* tetragonal MnPd₇As₂Te₂ (I4/mmm): DFT (r2SCAN) Vzz at the As nucleus -8.36 ×10²¹ V/m², EFG asymmetry parameter η at the As site 0.00, As quadrupolar coupling constant CQ (absolute value) 62.9 MHz, highest NQR transition frequency for As 31.4 MHz, Vzz at the Te nucleus -14.3 ×10²¹ V/m², EFG asymmetry parameter η at the Te site 0.00
* monoclinic In₂Sn₅Bi₂ (C2/m): r2SCAN+rVV10 Vzz at the In nucleus -4.99 ×10²¹ V/m², EFG asymmetry parameter η at the In site 0.99, In quadrupolar coupling constant CQ (absolute value) 93.2 MHz, highest NQR transition frequency for In 14.2 MHz, Vzz at the Bi nucleus -6.35 ×10²¹ V/m², EFG asymmetry parameter η at the Bi site 0.38
* monoclinic MnBr₂·2H₂O (C2/m): r2SCAN+U+rVV10 Vzz at the Mn nucleus -4.63 ×10²¹ V/m², EFG asymmetry parameter η at the Mn site 0.09, Mn quadrupolar coupling constant CQ (absolute value) 37.0 MHz, highest NQR transition frequency for Mn 11.1 MHz, Vzz at the O nucleus -16.0 ×10²¹ V/m², EFG asymmetry parameter η at the O site 0.60
* triclinic C₁₁H₁₃N₂O₂PS (P-1): r2SCAN+rVV10 Vzz at the P nucleus -5.93 ×10²¹ V/m², EFG asymmetry parameter η at the P site 0.40, Vzz at the S nucleus 17.1 ×10²¹ V/m², EFG asymmetry parameter η at the S site 0.29, S quadrupolar coupling constant CQ (absolute value) 28.6 MHz, highest NQR transition frequency for S 14.5 MHz
* trigonal RbCaPuBr₆ (P-31c): r2SCAN+U Vzz at the Rb nucleus -0.51 ×10²¹ V/m², EFG asymmetry parameter η at the Rb site 0.50, Rb quadrupolar coupling constant CQ (absolute value) 1.66 MHz, highest NQR transition frequency for Rb 0.861 MHz, Vzz at the Ca nucleus -0.122 ×10²¹ V/m², EFG asymmetry parameter η at the Ca site 0.85
* cubic CaAgZn₄ (F-43m): DFT (r2SCAN) Vzz at the Ca nucleus 0.00 ×10²¹ V/m², Vzz at the Ag nucleus 0.00 ×10²¹ V/m², Vzz at the Zn nucleus -2.19 ×10²¹ V/m², EFG asymmetry parameter η at the Zn site 0.00, Zn quadrupolar coupling constant CQ (absolute value) 6.47 MHz, highest NQR transition frequency for Zn 1.94 MHz
* tetragonal Mg₂Pd₈Zn (P4/mmm): DFT (r2SCAN) Vzz at the Mg nucleus -0.07 ×10²¹ V/m², EFG asymmetry parameter η at the Mg site 0.00, Mg quadrupolar coupling constant CQ (absolute value) 0.317 MHz, highest NQR transition frequency for Mg 0.095 MHz, Vzz at the Zn nucleus -1.69 ×10²¹ V/m², EFG asymmetry parameter η at the Zn site 0.00
* monoclinic Na₃BiNp₂Se₆ (C2/m): r2SCAN+rVV10 Vzz at the Bi nucleus -7.57 ×10²¹ V/m², EFG asymmetry parameter η at the Bi site 0.34, Bi quadrupolar coupling constant CQ (absolute value) 77.3 MHz, highest NQR transition frequency for Bi 12.8 MHz